Calculations on an As atom occupying a Se lattice site in trigonal AlSiSe₃ (P3̄1m) (in the growth regime where the defect forms most readily) with r2SCAN+rVV10 with HSE06 band edges yield a formation energy with the Fermi level at midgap of 1.25 eV.
Calculations on orthorhombic Y₂Pd₄SnSi₃ (Amm2) (at the lattice parameters of Y₂Mn₄SnSi₃) with DFT-r2SCAN (remark: without LO-TO splitting) yield a maximum zone-center phonon frequency (no LO-TO splitting) of 417 1/cm.
With the study of a defect (r2SCAN+rVV10, along one configuration coordinate), we obtain for Fe on Si's site in Cd2SnSiAs4 (I-4) a full width at half maximum of the defect emission at room temperature of 0.18 eV.
With EAM (force field), we obtain for cubic TiPdNi₄ (F4̄3m) ([001] axis strained uniaxially by -2.4%) a V/N of 12.6 A^3/atom.
Calculations on Fe3Ni12Pt (P4/mmm) with DFT-r2SCAN yield a magnetic moment on the platinum atom of 0.25 μ_B.
Calculations on cubic TiRhCuGa (F4̄3m) with rMS-RPBEl yield a V/N of 13.9 A^3/atom.
Calculations on orthorhombic Ta₂O₅ (Pmmn) with DFT-r2SCAN yield a cv at 298 K of 0.299 kJ/(kg K).
Calculations on tetragonal YAuZnAl₂ (I4mm) with DFT (LDA) yield an E_form of -0.64 eV per atom.
With BEEF-vdW, we obtain for ZrTaAlC (P63mc) a V/N of 15.7 A^3/atom.
Calculations on Rh substituting for Hf in AlB2-type HfB2 (P6/mmm) (1 in 8) with HISS yield a mean density of states in a window of roughly ±0.4 eV centred on EF of 0.157 states/eV per atom.
With r2SCAN+rVV10, we obtain for monoclinic C₁₁H₁₅NO₂ (P2₁) a me* along a of 1.7 m0 and an electron effective mass me* along the b direction of 5.1 m0.
With DFT-r2SCAN, we obtain for orthorhombic Mo₂Rh₅Pt (Amm2) an optical reflectivity R at 450 nm of 72 %, an optical reflectivity R at 550 nm of 67 %, an optical reflectivity R at 633 nm of 66 % and an optical reflectivity R at 650 nm of 66 %.
With r2SCAN+rVV10, we obtain for tetragonal K₁₆Hg₅Te₈ (P4/mmm) a mass density of 4.02 g cm⁻³, an energy above the convex hull of competing phases of 29 meV atom⁻¹ and an atomization energy per atom of 2.29 eV per atom.
With MEAM (force field), we obtain for a (010) slab of monoclinic PtNi₃ (C2/m) (7.8 Å thick layer) a surface energy σ of 1.94 J/m2.
With DFT-r2SCAN, we obtain for AgInSnSe2S2 (Imma) a net spin moment of 0.00 μB per atom.
With DFT-r2SCAN, we obtain for cubic TmH₂ (Fm3̄m) a difference in %R between polarizations (λ = 555 nm) of 0 points.
With DFT-r2SCAN, we obtain for a (112̄0) slab of rhombohedral MgCd₃STe₃ (R3m) (6.7 Å thick layer) a computed bandgap of 2.12 eV.
With DFT-r2SCAN, we obtain for hexagonal Mg₂Ga (P6̄2m) a G of 25.3 GPa, a modulus of elasticity in tension of 65.2 GPa, a Poisson coefficient of 0.29, a mass density of 3.32 g cm⁻³, a hydrostatic bulk modulus of 49.7 GPa and an elastic anisotropy index Aᵁ of 0.80. In experiments on Mg2Ga (P-62c), the density is 3.25 g/cm³ (single crystal, X-ray density).
With DFT-PBEsol, we obtain for tetragonal YFeCd₅ (P4/mmm) (+0.8% biaxial strain parallel to (110)) (remark: not the ground state) a length of lattice vector a of 4.627 Å, a lattice constant c of 7.064 Å, a mass density of 7.761 g cm⁻³, an average nearest-neighbor distance ⟨dNN⟩ of 2.835 Å, a min. Cd–1NN distance of 2.717 Å and a longest Cd bond length in the first coordination shell of 3.298 Å.
Calculations on Sr2CeO4 (Pbam) with DFT-r2SCAN yield a Sr-site Vzz of -4.83 ×10²¹ V/m², a (Vxx − Vyy)/Vzz at the Sr site of 0.56, a Sr quadrupolar coupling magnitude of 35.6 MHz, a highest nuclear quadrupole resonance frequency of strontium of 5.78 MHz, a Ce-site Vzz of 21.3 ×10²¹ V/m² and a (Vxx − Vyy)/Vzz at the Ce site of 0.11.
Calculations on P on S's site in CdZnS2 (P-4m2) with the study of a defect (r2SCAN, against HSE06's band edges, with one trapped carrier's self-interaction removed) yield a defect formation energy E_f (EF at midgap, most favorable chemical potentials) of 1.00 eV.
With r2SCAN+rVV10 with HSE06 band edges, we obtain for ZrRu(100)/hexagonal molybdenum disulfide (0001) (remark: this method failed a lab check: a barrier's change between two metals on one substrate) an electron injection barrier of 0.55 eV and a hole injection barrier of 0.90 eV.
Calculations on conduction electrons in double perovskite Sr₂CaTeO₆ with r2SCAN + spin-orbit coupling yield an absolute Seebeck coefficient S(T = 300 K) at doping level N = 1e+18 cm⁻³ of -411 μV/K, an absolute Seebeck coefficient S(T = 300 K) at doping level N = 1e+19 cm⁻³ of -220 μV/K, an absolute Seebeck coefficient S(T = 300 K) at doping level N = 1e+20 cm⁻³ of -73 μV/K and an absolute Seebeck coefficient S(T = 300 K) at doping level N = 1e+21 cm⁻³ of -42 μV/K.
With DFT-r2SCAN, we obtain for monoclinic ZnAtO₃(OH) (Cc) an average Zn Bader charge of 1.35 e, an average At Bader charge of 2.78 e, an average O Bader charge of -1.19 e and an average H Bader charge of 0.61 e.
Calculations on AuSbSe (Cm) (at 300 K) with r2SCAN+rVV10 (remark: metallic, and in good metals electrons carry most of the heat; the lattice part leaves out scattering by electrons, so may be too high) yield an intragrain lattice thermal conductivity along a for a grain size of 100 nm of 1.4 W m⁻¹ K⁻¹, an intragrain lattice thermal conductivity along b for a grain size of 100 nm of 6.2 W m⁻¹ K⁻¹ and a phonon thermal conductivity in the c direction inside one 100 nm grain of 2.7 W m⁻¹ K⁻¹.
Calculations on tetragonal YRh₂PtB (P4/mmm) with DFT-r2SCAN yield a mean on-site interatomic force constant (IFC) for Y of 128 N/m, a mean on-site interatomic force constant (IFC) for Rh of 146 N/m, a mean on-site interatomic force constant (IFC) for Pt of 164 N/m and a mean on-site interatomic force constant (IFC) for B of 197 N/m.
Calculations on Sc4RuSb (P21/m) with DFT-r2SCAN yield an E_form of -0.63 eV per atom.
With DFT-r2SCAN, we obtain for Cu2Ga2S3Se (R3m) (remark: doubtful: it includes the strain energy of another functional's geometry) an E_form of -0.37 eV per atom.
With r2SCAN, from the Fermi surface, we obtain for D019 WIr₃ an average unscreened plasma frequency of 4.98 eV.
With r2SCAN+rVV10, we obtain for tetragonal La₄SbTe₃ (I4/mmm) an average Bader volume of La of 24.7 Å^3, an average Bader volume of Sb of 44.6 Å^3 and an average Bader volume of Te of 42.8 Å^3.
Calculations on LaCu2Si (R-3m) with DFT-r2SCAN yield an E_form of -0.42 eV per atom.
Calculations on the (001) surface of TiNb6V4O14 (C2/c) with r2SCAN+U yield a surface ionization energy of 2.80 eV.